Crystal; Symmetry; Method; Remark; Result
IrAl3; Cmcm; PET-OMAD-S (machine-learned potential); -; "unit cell volume 239.3 Å³; number of formula units Z 4"
Hf2ZrS6; P-3m1; DFT-LDA; -; volume of the unit cell (Z = 1) 186.0 Å³
CrGa3; I4/mmm; HISS; "not the ground state; doubtful"; "volume of the unit cell 262.6 Å³; number of atoms in the cell 16"
MgGeTi2O6; R3; DFT-LDA; -; volume of the conventional unit cell (hexagonal axes, 30 atoms) 318.2 Å³
PbTaSe2; P-6m2; MS2; -; unit cell volume (4 atoms) 95.64 Å³
V5Ge3; I4/mcm; PET-OMATPES (a learned potential that was trained on r2SCAN), at its own relaxed structure and not DFT's; -; "cell volume 435.8 Å³; number of atoms in the cell 32"
K2NaLiZn2O4; Cm; r²SCAN; -; unit cell volume (20 atoms) 284.2 Å³
Zr4Nb2CN5; P-3m1; GGA-PBEsol; -; cell volume (12 atoms) 137.4 Å³